First-principles data

a PbBi2Te4/GeSe heterobilayer was studied in r2SCAN+rVV10 with HSE06 band edges (remark: unreliable, as it has next to no gap), where its electron barrier from the lower sheet into the upper equals -1.75 eV.

Sr2Au3Sn (space group Pmm2) was studied in r2SCAN, where its elastic constant (C44) equals 15.9 GPa, its elastic constant (C55) equals 25.5 GPa and its elastic constant (C66) equals 22.1 GPa.

Within r2SCAN+rVV10, TeClF5 (space group P1) is found to have a density of 3.64 g/cm³, an energy above competing phases of 10 meV/atom and a cohesive energy of 3.12 eV/atom.

Within r2SCAN, Cu2GeO3 (space group Imm2) is found to have a colour CIELAB (L*) of 49, a colour CIELAB (a*) of 0.00, a colour CIELAB (b*) of -1 and a colour CIELAB (C*) of 1.

KLaTi2O6 (space group Imm2) was studied in RS-DDH, where its theoretical smallest direct gap equals 3.494 eV.

Within r2SCAN, CaCo2O6 (space group P-31m) (+2.25% axial strain along [11-20] at fixed cross-section) is found to have a net moment of 0.4 μB per atom.

The (110) surface of MgCu2SiS2Se2 (space group Fmm2) (11.0 Å film) was studied in N12-SX, where its surface ionization energy equals 6.1 eV.

Within r2SCAN+U, Na4TlCu3F12 (space group Im-3) is found to have a nearest neighbours (Cu–F) of 1.85 Å, a nearest neighbours (Na–F) of 2.26 Å and a nearest neighbours (Tl–F) of 3.01 Å.